Simulation summary

Q: What does r2SCAN meta-GGA give for monoclinic thorium nickel germanide ThNiGe3 [P2/m, No. 10]?
A: The cell volume V (10 atoms) is 189.3 Å³.

Task: estimate the r²SCAN+SOC result for tetragonal Nb-V-Al compound NbVAl6 [P4/mmm, No. 123].
Answer: unit cell volume (8 atoms) 120.9 Å³

Q: What does PBE+D3(BJ) give for tetragonal barium cadmium tin hydride Ba2CdSnH8 [P4mm, No. 99]?
A: The conventional cell volume is 170.1 Å³, the number of formula units Z is 1 and the volume per atom is 14.18 Å³.

Task: estimate the HSE06 hybrid DFT result for tetragonal lutetium copper antimonide LuCuSb2 [P4/nmm, No. 129].
Answer: cell volume V 176.7 Å³ and number of atoms in the cell 8

Q: What does r2SCAN meta-GGA give for Cu2BeSnTe4 [I-4]?
A: The unit-cell volume (16 atoms) is 433.0 Å³.

Q: What does r2SCAN meta-GGA give for hexagonal Sc-Zr-In compound ScZr6In [P-6m2, No. 187]?
A: The volume of the conventional unit cell is 184.2 Å³ and the number of formula units Z is 1.

Q: What does r²SCAN+rVV10 give for rhombohedral I6K2Te [R-3, No. 148]?
A: The cell volume V (hexagonal axes, 27 atoms) is 1129 Å³.

Q: What does PET-OMat-S (machine-learned potential) give for B20 RuGe [P213]?
A: The unit cell volume (8 atoms) is 117.0 Å³.

Task: estimate the r2SCAN meta-GGA result for orthorhombic neodymium cobalt germanide Nd3CoGe2 [Pnma, No. 62].
Answer: cell volume 591.4 Å³ and number of formula units Z 4

Task: estimate the HSE06 hybrid DFT result for ScW [P4/nmm].
Answer: cell volume V (Z = 2) 79.14 Å³

Task: estimate the GFN1-xTB (tight binding) result for tetragonal titanium sulfide TiS2 [I41/amd, No. 141] (remark: doubtful: it relaxed to a cell whose proportions differ from the given one's by over 8%).
Answer: conventional cell volume 238.4 Å³ and number of atoms in the cell 12

Task: estimate the r2SCAN meta-GGA result for trigonal CGd2N2O2 [P-3m1, No. 164].
Answer: unit cell volume 101.7 Å³ and number of formula units Z 1

Task: estimate the PET-OMat-S (machine-learned potential) result for orthorhombic As2GaIn4P3 [Imm2, No. 44].
Answer: volume of the conventional unit cell 527.3 Å³ and number of formula units Z 2

Q: What does r2SCAN meta-GGA give for monoclinic gallium aluminum nitride GaAl7N8 [Cm, No. 8]?
A: The unit cell volume is 337.0 Å³ and the number of formula units Z is 2.

Q: What does DFT (PBE) give for trigonal scandium indium yttrium nitride ScInYN3 [P-3m1, No. 164]?
A: The volume of the unit cell is 157.1 Å³ and the number of formula units Z is 2.

Q: What does DFT (PBEsol) give for Rh2TiIn [C2/m]?
A: The volume of the conventional unit cell (16 atoms) is 245.0 Å³.

Q: What does r²SCAN+U give for monoclinic scandium uranium oxide ScUO4 [P21/c, No. 14]?
A: The unit cell volume is 163.9 Å³, the number of formula units Z is 2 and the volume per atom is 13.66 Å³.

Task: estimate the HSE06 hybrid DFT result for monoclinic lanthanum bismuth oxide La3BiO6 [P21/m, No. 11].
Answer: unit cell volume 368.8 Å³ and number of formula units Z 2

Q: What does DFT (PBE) give for cubic Nb-Ga-Sn compound Nb6GaSn [Pm-3, No. 200]?
A: The cell volume (Z = 1) is 145.1 Å³.

Q: What does DFT (PBEsol) give for SiC [P3m1]?
A: The conventional cell volume (Z = 5) is 103.4 Å³.

Task: estimate the r²SCAN+rVV10 result for orthorhombic AuBaLaS2Se [Cmcm, No. 63].
Answer: volume of the unit cell 645.4 Å³ and number of atoms in the cell 24

Task: estimate the WC result for tetragonal sodium lanthanum hafnium oxide NaLaHf2O6 [I-42m, No. 121].
Answer: unit-cell volume (20 atoms) 263.9 Å³ and volume per atom 13.19 Å³

Q: What does r2SCAN meta-GGA give for tetragonal hafnium tin oxide Hf3SnO8 [I-42m, No. 121]?
A: The unit cell volume is 269.2 Å³ and the number of atoms in the cell is 24.

Task: estimate the r2SCAN meta-GGA result for tetragonal Nb-Cr compound Nb5Cr [P4/mmm, No. 123].
Answer: unit cell volume (Z = 1) 101.2 Å³